Computed values

r2SCAN+rVV10 gives RbAgHgSe2 (space group C2/m) a mean Bader basin volume (Rb) of 28.8 Å³, a mean Bader basin volume (Ag) of 21.0 Å³, a mean Bader basin volume (Hg) of 26.5 Å³ and a mean Bader basin volume (Se) of 33.4 Å³.

r2SCAN predicts that RbH3Cl4 (space group R-3c) has a mean Bader basin volume (Rb) of 28.9 Å³, a mean Bader basin volume (H) of 3.3 Å³ and a mean Bader basin volume (Cl) of 36.1 Å³.

r2SCAN gives Sc<sub>3</sub>Ge (space group P4<sub>2</sub>/n) a mean Bader basin volume (Sc) of 17.8 Å³ and a mean Bader basin volume (Ge) of 34.2 Å³.

r2SCAN predicts that Sr<sub>3</sub>CdRhO<sub>6</sub> (space group R-3c) has a mean Bader basin volume (Sr) of 16.1 Å³, a mean Bader basin volume (Cd) of 15.8 Å³, a mean Bader basin volume (Rh) of 10.5 Å³ and a mean Bader basin volume (O) of 13.4 Å³.

r2SCAN gives MnNi<sub>5</sub> (space group Cm) a mean Bader basin volume (Mn) of 10.2 Å³ and a mean Bader basin volume (Ni) of 11.2 Å³.

r2SCAN gives Ta<sub>2</sub>Mo<sub>9</sub> (space group C2/m) a mean Bader basin volume (Ta) of 15.1 Å³ and a mean Bader basin volume (Mo) of 16.2 Å³.

r2SCAN predicts that Ti<sub>5</sub>P<sub>3</sub>O (space group P6<sub>3</sub>/mcm) has a mean Bader basin volume (Ti) of 9.5 Å³, a mean Bader basin volume (P) of 19.4 Å³ and a mean Bader basin volume (O) of 9.8 Å³.

r2SCAN predicts that Sc<sub>2</sub>MgO (space group R3m) has a mean Bader basin volume (Sc) of 14.9 Å³, a mean Bader basin volume (Mg) of 20.5 Å³ and a mean Bader basin volume (O) of 12.4 Å³.

r2SCAN gives Fe<sub>4</sub>Ni<sub>5</sub>Rh<sub>2</sub> (space group P-1) a mean Bader basin volume (Fe) of 10.6 Å³, a mean Bader basin volume (Ni) of 11.4 Å³ and a mean Bader basin volume (Rh) of 15.3 Å³.

r2SCAN gives Cu<sub>4</sub>GaGe (space group Cmcm) a mean Bader basin volume (Cu) of 12.2 Å³, a mean Bader basin volume (Ga) of 15.6 Å³ and a mean Bader basin volume (Ge) of 15.4 Å³.

r2SCAN predicts that AgPbF<sub>4</sub> (space group I4/mcm) has a mean Bader basin volume (Ag) of 16.7 Å³, a mean Bader basin volume (Pb) of 19.9 Å³ and a mean Bader basin volume (F) of 14.4 Å³.

r2SCAN+rVV10 predicts that C3H10BF4N (space group P21/m) has a mean Bader basin volume (C) of 9.3 Å³, a mean Bader basin volume (H) of 5.4 Å³, a mean Bader basin volume (B) of 1.0 Å³, a mean Bader basin volume (N) of 8.9 Å³ and a mean Bader basin volume (F) of 15.8 Å³.

r2SCAN gives Th<sub>2</sub>CoB<sub>10</sub> (space group Pbam) a mean Bader basin volume (Th) of 19.1 Å³, a mean Bader basin volume (Co) of 10.7 Å³ and a mean Bader basin volume (B) of 8.3 Å³.

r2SCAN gives V<sub>8</sub>Al<sub>7</sub> (space group P4<sub>2</sub>/mnm) a mean Bader basin volume (V) of 13.6 Å³ and a mean Bader basin volume (Al) of 15.3 Å³.

r2SCAN predicts that La<sub>10</sub>Sn<sub>4</sub>N<sub>3</sub> (space group I4/mmm) has a mean Bader basin volume (La) of 24.7 Å³, a mean Bader basin volume (Sn) of 46.7 Å³ and a mean Bader basin volume (N) of 14.9 Å³.

r2SCAN+rVV10 predicts that ZnGa<sub>2</sub>Te<sub>2</sub>S<sub>2</sub> (space group C2) has a mean Bader basin volume (Zn) of 15.3 Å³, a mean Bader basin volume (Ga) of 15.1 Å³, a mean Bader basin volume (Te) of 37.5 Å³ and a mean Bader basin volume (S) of 28.8 Å³.

r2SCAN+rVV10 gives Ra<sub>2</sub>Cu<sub>2</sub>ThSe<sub>5</sub> (space group C2/m) a mean Bader basin volume (Ra) of 30.4 Å³, a mean Bader basin volume (Cu) of 14.9 Å³, a mean Bader basin volume (Th) of 21.6 Å³ and a mean Bader basin volume (Se) of 32.4 Å³.

r2SCAN+rVV10 predicts that Cs2Li2CeSe4 (space group C2/m) has a mean Bader basin volume (Cs) of 37.9 Å³, a mean Bader basin volume (Li) of 3.7 Å³, a mean Bader basin volume (Ce) of 19.7 Å³ and a mean Bader basin volume (Se) of 40.0 Å³.

r2SCAN gives type-I clathrate Ge<sub>19</sub>P<sub>4</sub>Br<sub>4</sub> a mean Bader basin volume (Ge) of 19.0 Å³, a mean Bader basin volume (P) of 21.7 Å³ and a mean Bader basin volume (Br) of 31.2 Å³.

r2SCAN predicts that ScMgZr2 (space group P4/mmm) has a mean Bader basin volume (Sc) of 14.2 Å³, a mean Bader basin volume (Mg) of 9.5 Å³ and a mean Bader basin volume (Zr) of 34.1 Å³.

r2SCAN predicts that Y<sub>6</sub>AsO<sub>12</sub> (space group R-3) has a mean Bader basin volume (Y) of 12.3 Å³, a mean Bader basin volume (As) of 6.4 Å³ and a mean Bader basin volume (O) of 14.1 Å³.

r2SCAN gives Ti<sub>2</sub>SiP<sub>3</sub> (space group P-4m2) a mean Bader basin volume (Ti) of 9.2 Å³, a mean Bader basin volume (Si) of 12.7 Å³ and a mean Bader basin volume (P) of 18.3 Å³.

r2SCAN gives Pd<sub>2</sub>NbGa (space group P4/mmm) a mean Bader basin volume (Pd) of 17.2 Å³, a mean Bader basin volume (Nb) of 15.0 Å³ and a mean Bader basin volume (Ga) of 11.5 Å³.

r2SCAN+rVV10 predicts that C<sub>20</sub>H<sub>18</sub>N<sub>4</sub>O<sub>12</sub>S<sub>2</sub> (space group P-1) has a mean Bader basin volume (C) of 9.4 Å³, a mean Bader basin volume (H) of 4.2 Å³, a mean Bader basin volume (O) of 16.9 Å³, a mean Bader basin volume (N) of 13.5 Å³ and a mean Bader basin volume (S) of 5.1 Å³.

r2SCAN predicts that Sr3Ag9Al2 (space group Immm) has a mean Bader basin volume (Sr) of 19.5 Å³, a mean Bader basin volume (Ag) of 24.8 Å³ and a mean Bader basin volume (Al) of 16.4 Å³.

r2SCAN predicts that Rb2NaAl3F12 (space group P21/m) has a mean Bader basin volume (Rb) of 26.6 Å³, a mean Bader basin volume (Na) of 7.9 Å³, a mean Bader basin volume (Al) of 3.0 Å³ and a mean Bader basin volume (F) of 14.3 Å³.

r2SCAN+rVV10 gives La<sub>5</sub>Ge<sub>2</sub>Sb<sub>2</sub> (space group Cmce) a mean Bader basin volume (La) of 25.2 Å³, a mean Bader basin volume (Ge) of 33.4 Å³ and a mean Bader basin volume (Sb) of 43.6 Å³.

r2SCAN gives Yb<sub>2</sub>Pt<sub>2</sub>Pb (space group P4/mbm) a mean Bader basin volume (Yb) of 15.3 Å³, a mean Bader basin volume (Pt) of 26.1 Å³ and a mean Bader basin volume (Pb) of 28.1 Å³.

r2SCAN+rVV10 gives Rb<sub>2</sub>LiAlSb<sub>2</sub> (space group Ibam) a mean Bader basin volume (Rb) of 31.2 Å³, a mean Bader basin volume (Li) of 4.3 Å³, a mean Bader basin volume (Al) of 10.9 Å³ and a mean Bader basin volume (Sb) of 56.4 Å³.

r2SCAN gives MgPd<sub>8</sub>Te<sub>2</sub> (space group C2/m) a mean Bader basin volume (Mg) of 5.5 Å³, a mean Bader basin volume (Pd) of 17.5 Å³ and a mean Bader basin volume (Te) of 20.4 Å³.

r2SCAN predicts that La<sub>2</sub>BiCuS<sub>5</sub> (space group Pnma) has a mean Bader basin volume (La) of 20.7 Å³, a mean Bader basin volume (Bi) of 21.3 Å³, a mean Bader basin volume (Cu) of 13.3 Å³ and a mean Bader basin volume (S) of 25.9 Å³.

r2SCAN predicts that Mn<sub>2</sub>SnS<sub>4</sub> (space group Cmmm) has a mean Bader basin volume (Mn) of 11.6 Å³, a mean Bader basin volume (Sn) of 14.0 Å³ and a mean Bader basin volume (S) of 25.9 Å³.